Computed values

r2SCAN gives ZrGaH (Pnma) a mean imaginary dielectric constant ε₂ due to interband transitions at wavelengths of 800 to 2500 nm of 38.
r2SCAN predicts that CaTiAs2 (R-3m) has a mean imaginary dielectric constant ε₂ due to interband transitions at wavelengths of 800 to 2500 nm of 18.
r2SCAN predicts that ScPd6In (P4/mmm) has a mean imaginary dielectric constant ε₂ due to interband transitions at wavelengths of 800 to 2500 nm of 32.
r2SCAN gives tetragonal YPd15Bi4 (P4/mmm) a mean imaginary dielectric constant ε₂ due to interband transitions at wavelengths of 800 to 2500 nm of 37.